| Compound | Space group | Case | Functional | Remark | Result |
|---|---|---|---|---|---|
| Y₆Mg₅Ga | Cmmm, orthorhombic | - | r2SCAN | - | imaginary part of the interband dielectric function at 0.5 eV 35; imaginary part of the interband dielectric function at 0.75 eV 22; imaginary part of the interband dielectric function at 1 eV 19; imaginary part of the interband dielectric function at 1.25 eV 21; imaginary part of the interband dielectric function at 1.5 eV 23; imaginary part of the interband dielectric function at 2 eV 18 |
| WZrMo2S8 | P-6m2 | - | r2SCAN | - | density of electronic states g(E) within roughly 0.4 eV on either side of the Fermi level 0.133 states/eV per atom |
| BaCaSr₂Zn₂Bi₄ | Cm, monoclinic | ε_biax = -1.5% in the (001) plane | PBEsol | - | average volume per atom 32.3 Å³ per atom |
| Sr₂Ga | C2/m, monoclinic | - | r2SCAN+rVV10 | - | E_f -0.34 eV per atom |
| MoMnAlC | P3̄m1, trigonal | - | r2SCAN | - | DOS at EF 0.34 per eV per atom |
| amorphous Si₀.₉₅B₀.₀₅O₀.₀₆₇N₁.₂₇₂ | - | - | r2SCAN+rVV10 | a learned potential made the glass; this method failed its lab check; its conductivities tend to be low | kAF (T = 600 K) 1.85 W m⁻¹ K⁻¹ |
| RbWO(P2O7) | P21/c | - | r2SCAN+U shifted to the HSE06 gap | - | long-wavelength limit of the optical refractive index n∞ 1.71; optical permittivity ε_opt 2.92; 589 nm refractive index 1.74; Δn(λ → ∞) 0.094; optical anisotropy Δn (589 nm) 0.104; Abbe no. 34 |
| GeBN₂Cl | Cmcm, orthorhombic | - | r2SCAN+rVV10 | - | magnetic moment 0.00 Bohr magnetons per atom |
| Hf₂N₂S(0001) grown on Te₂O₅(100), fit 3 | - | - | r2SCAN+rVV10 | - | interface separation energy 0.986 J/m2; minimum interfacial distance 1.94 Å; interface dipole Δ -2.20 eV |
| CuAu-ordered InGaP₂ | P4̄m2, tetragonal | antisite phosphorus on the indium sublattice | r2SCAN with HSE06 band edges | - | no-phonon line energy for hole trapping by the defect in charge state +1 0.91 eV; relaxation energy for hole capture in charge state +1 0.29 eV; ⟨ħω⟩ (h⁺ capture, initial q = +1) 31 meV; Huang–Rhys factor (lower bound) for hole capture in the +1 charge state 9.5; classical activation barrier to radiationless hole capture at a centre of charge +1 0.32 eV; peak photon energy emitted if hole capture by the +1 charge state is radiative 0.62 eV |
| Y₂CTe | P6₃/mmc, hexagonal | - | r2SCAN | - | Y-4d N(EF) per eV per Y atom 0.11; C-2p N(EF) per eV per C atom 0.034; Te-5s N(EF) per eV per Te atom 0.00; Te-5p N(EF) per eV per Te atom 0.086 |
| Rb₃Bi₂PuTe₆ | C2/m, monoclinic | - | r2SCAN+rVV10 | - | magnitude of the Pu spin magnetic moment with spin-orbit coupling 4.79 μB |
| Ca₃SnTe₄ | P4/mmm, tetragonal | at T = 300 K | r2SCAN+rVV10 | - | median phonon MFP for thermal transport 16 nm; median speed of heat-carrying phonons 1.8 km s⁻¹; median lifetime of the phonons responsible for heat conduction 7.8 ps |
| MgPt2Ga2 | Pmmn | - | r2SCAN | - | magnetic moment 0.00 Bohr magnetons per atom |
| MgPt₉Ga₂ | P4/mmm, tetragonal | - | r2SCAN | - | average QTAIM charge of Mg 1.66 e; average QTAIM charge of Pt -0.40 e; average QTAIM charge of Ga 0.99 e |
| SrZnAs2 | I4/mmm | - | r2SCAN | - | 400–700 nm absorption cross section per volume of a sphere in water in the small-particle limit 13 μm²/μm³; 700–1350 nm absorption cross section per volume of a sphere in water in the small-particle limit 11 μm²/μm³ |
| MgAsO₃ | R3̄, rhombohedral | - | PBEsol | - | elastic modulus C13 97.03 GPa; elastic modulus C33 269.2 GPa; elastic modulus C44 87.07 GPa; VRH Poisson's ratio 0.269; speed of sound (longitudinal, polycrystalline) 7.846 km s⁻¹; aggregate shear-wave velocity VS 4.412 km s⁻¹ |
| ZrCo₄Ga₃ | R3̄m, rhombohedral | - | r2SCAN | - | logarithmic volume derivative of the magnetic moment 2.33; bulk modulus of elasticity 160 GPa |
| Li₂S(111) grown on cubic C(110) | - | - | r2SCAN+rVV10 | - | minimum interfacial distance 2.30 Å |
| BaMg₄Mn₆O₁₅ | Im3̄m, cubic | - | r2SCAN+U | - | rms vibrational amplitude of barium along a single axis at T = 0 K 0.055 Å; rms vibrational amplitude of magnesium along a single axis at T = 0 K 0.048 Å; rms vibrational amplitude of manganese along a single axis at T = 0 K 0.036 Å; rms vibrational amplitude of oxygen along a single axis at T = 0 K 0.055 Å |
| La2Ti2O7 | Cmc21 | - | r2SCAN | signs depend on the cell's orientation | electronic contribution to the Pockels coefficient r33 -1.38 pm/V; electronic contribution to the Pockels coefficient r51 -1.02 pm/V; electronic contribution to the Pockels coefficient r13 -0.98 pm/V; electronic contribution to the Pockels coefficient r23 0.21 pm/V; electronic contribution to the Pockels coefficient r42 0.20 pm/V |
| Sn2GeSi9 | P1 | neutral Ge-on-Si antisite (site 6 of 9), 24-atom cell, from the pure elements | r2SCAN | - | defect formation energy -0.02 eV |
| Ag₂CdSnSeS₃ | Cm, monoclinic | hole-type charge carriers | r2SCAN+SOC | The undoped crystal's own electrons and holes change the coefficient by 10 μV/K or more up to 10¹⁸ per cm³ at 600 K and up to 10¹⁹ at 900 K, and the second set's often at heavier doping and lower temperature too. Those values, of which some even have their sign reversed, hang on the gap, and on giving electrons and holes the same relaxation time. r2SCAN usually makes a gap too narrow. HSE06 gives these bands a gap of 1.14 eV | S (300 K, doping 1e+18 cm⁻³) 522 uV/K; S (300 K, doping 1e+19 cm⁻³) 328 uV/K; S (300 K, doping 1e+20 cm⁻³) 166 uV/K; S (300 K, doping 1e+21 cm⁻³) 81 uV/K |
| BaAu₂Br₈ | I422, tetragonal | - | r2SCAN+rVV10 | - | convex hull distance ΔE_hull 25 meV/atom; cohesive energy per atom 2.77 eV per atom; density ρ 5.37 g/cc; energy of formation including the spin-orbit interaction -0.798 eV per atom |
| LiBaUN₃ | P2₁/m, monoclinic | - | r2SCAN | - | electron density-of-states effective mass 7.6 m_e; effective density of states in the conduction band at 300 K 5.2e+20 cm^-3; energy offset of the second conduction band from the first 0.07 eV; effective mass of a hole (m*h) 1.9 m_e; density of states effective mass of holes 2.9 m_e; Nv at 300 K 1.2e+20 cm^-3 |
| tetragonal YSi₂(103) grown on YOF(0001) | - | - | r2SCAN+rVV10 | - | minimum interfacial distance 2.33 Å; interface dipole Δ 0.69 eV |
| Mg₅PdIn | P4/mmm, tetragonal | - | SG4 | - | density of electronic states g(E) within roughly 0.2 eV on either side of the Fermi level 0.335 states/eV per atom |
| ThCr2Si2-type YIr₂Si₂ | - | neutral iridium vacancy, Ir-rich chemical potentials | r2SCAN | - | energy of formation with atoms fixed at their unrelaxed positions 2.81 eV; Δμ_tot 0.0 μB |
| Sr₂RhF₇ | P2₁/c, monoclinic | at T = 300 K | r2SCAN | - | median phonon MFP for thermal transport 12 nm; median speed of heat-carrying phonons 2.2 km s⁻¹; median lifetime of the phonons responsible for heat conduction 4.5 ps |
| Ni₇CuN₂ | P4/mmm, tetragonal | at the lattice parameters of Mn₇CuN₂ | PBEsol+DMFT | - | max. long-lived d moment (PM state) 0.847 μB; instantaneous d-shell moment (maximum over sites) 1.105 μB |
| Mg7Rh2In2 | Immm | - | r2SCAN | - | plasma frequency ωp 4.90 eV; rms electron group velocity at EF 7.31 ×10⁵ m/s; ρ·λ 15.8 ×10⁻¹⁶ Ω m²; ωp,min 4.31 eV; maximum plasma frequency 5.89 eV; resistivity × MFP along the best axis 11.9 ×10⁻¹⁶ Ω m² |
| Sr3NiInO6 | C2/c | - | HSE06 | - | theoretical direct band gap 2.45 eV |